r2SCAN meta-GGA run on Zr2GeC MAX phase in P63/mmc, hexagonal finished: lightness (L*) = 77, CIELAB a* = 0.00, CIELAB b* = 1, metric chroma C*ab = 1
r2SCAN meta-GGA run on cubic Mg23Ce6C in Fm-3m, cubic finished: lightness (L*) = 83, CIELAB a* = 3, CIELAB b* = -3, metric chroma C*ab = 4
r2SCAN meta-GGA run on tetragonal BiZn3Au4Ba2 in P-4m2, tetragonal finished: lightness (L*) = 84, CIELAB a* = 0.00, CIELAB b* = 0.00, metric chroma C*ab = 0.00
r2SCAN meta-GGA run on hexagonal Sc4CuC2Bi in P-6m2, hexagonal finished: lightness (L*) = 75, CIELAB a* = -1, CIELAB b* = 0.00, metric chroma C*ab = 1
r2SCAN meta-GGA run on Cu5SnP in P4/mmm finished: lightness (L*) = 72, CIELAB a* = -1, CIELAB b* = -2, metric chroma C*ab = 2
r2SCAN meta-GGA run on cubic InTi3H in Pm-3m, cubic finished: lightness (L*) = 79, CIELAB a* = -1, CIELAB b* = 8, metric chroma C*ab = 8